{"compound": "Sn2FeCd2MgO8", "space_group": "#26", "method": "r²SCAN+U", "shear modulus μ [GPa]": 58, "modulus of elasticity [GPa]": 155}
{"compound": "C18H46Cl2N2O2Si2", "space_group": "#2", "method": "r²SCAN+rVV10", "n(C 2p) per atom summed over filled states": 3.2, "occupied C 2p band center relative to the valence band maximum [eV]": -3.99, "n(O 2p) per atom summed over filled states": 4.8, "occupied O 2p band center relative to the valence band maximum [eV]": -3.12, "n(Cl 3p) per atom summed over filled states": 5.7, "occupied Cl 3p band center relative to the valence band maximum [eV]": -0.36}
{"compound": "C22H28Ag2N4O10S2", "space_group": "#2", "method": "r²SCAN+rVV10", "effective mass of holes at an angle of 8° to [10−1] [m_e]": 12}
{"compound": "La3Au2Zn2Si4", "space_group": "Immm", "method": "r2SCAN meta-GGA", "lightness (L*)": 77, "colour parameter a*": -1, "CIE 1976 b* coordinate": 1, "C*ab": 2}
{"compound": "Ba2FeV2O9H", "space_group": "#11", "method": "r²SCAN+U", "electric field gradient Vzz at Fe [×10²¹ V/m²]": 4.39, "asymmetry parameter η of the Fe EFG tensor": 0.31, "electric field gradient Vzz at H [×10²¹ V/m²]": 3.32, "asymmetry parameter η of the H EFG tensor": 0.03, "magnitude of CQ(H) [MHz]": 0.230, "highest NQR transition frequency for H [MHz]": 0.174}
{"compound": "P42/mnm germanium dioxide (100) on top of P4/nmm thorium oxytelluride (001)", "method": "r²SCAN+rVV10 with HSE06 band edges", "VBO (GeO2 − ThOTe) [eV]": -3.70, "CBO (GeO2 − ThOTe) [eV]": -0.49}
{"compound": "Ba2RuN3", "space_group": "Cmce", "method": "r2SCAN meta-GGA", "NN Ru–N separation [Å]": 1.86, "NN Ba–N separation [Å]": 2.73}
{"compound": "TaSb2PO10", "space_group": "Fmmm", "system": "at 8 GPa", "method": "HSE06@PBE", "calculated E_gap [eV]": 4.00}
{"compound": "Ta2FeCa2O8", "space_group": "#15", "method": "r²SCAN+U", "Pugh's ductility index (B/G)": 2.51, "longitudinal wave velocity [km/s]": 5.09, "transverse sound velocity [km/s]": 2.59, "average elastic wave velocity vm [km/s]": 2.91, "Debye characteristic temperature [K]": 373, "κ_min [W/m·K]": 1.1}
{"compound": "ZrCuGe", "space_group": "Pnma", "method": "r2SCAN meta-GGA", "electric field gradient Vzz at Zr [×10²¹ V/m²]": -4.32, "asymmetry parameter η of the Zr EFG tensor": 0.40, "magnitude of CQ(Zr) [MHz]": 18.4, "highest NQR transition frequency for Zr [MHz]": 5.35, "electric field gradient Vzz at Cu [×10²¹ V/m²]": 1.42, "asymmetry parameter η of the Cu EFG tensor": 0.59}
{"compound": "KH4F5", "space_group": "C2/c", "system": "Tl substituting for K, 1 in 4", "method": "r2SCAN meta-GGA", "lattice parameter a [Å]": 8.844, "lattice constant b [Å]": 12.93, "c lattice constant [Å]": 6.249, "avg. dopant–NN distance (8 neighbors) [Å]": 2.864, "atomic volume change ΔΩ/Ω0 [%]": 1.717}
{"compound": "Rh4YCa", "space_group": "#216", "method": "r2SCAN meta-GGA", "average QTAIM atomic volume of Ca [Å3]": 12.3, "average QTAIM atomic volume of Y [Å3]": 14.9, "average QTAIM atomic volume of Rh [Å3]": 19.5}
{"compound": "Eu2SeBr2", "space_group": "#164", "method": "r²SCAN+rVV10", "distance to the convex hull [meV atom⁻¹]": 44, "atomization energy per atom [eV per atom]": 4.39, "volumetric mass density [g/cm^3]": 5.61}
{"compound": "VK4F6", "space_group": "#167", "method": "r²SCAN+U", "asymptotic Curie temperature [K]": -1.2}
{"compound": "Co4Fe4MnTi3Si4", "space_group": "#225", "method": "r2SCAN meta-GGA", "net magnetization [μ_B/atom]": 0.44}
{"compound": "BiIn2Sb", "space_group": "#115", "method": "r²SCAN+rVV10", "reflectance dip wavelength [nm]": 450, "reflectance at the dip [%]": 36}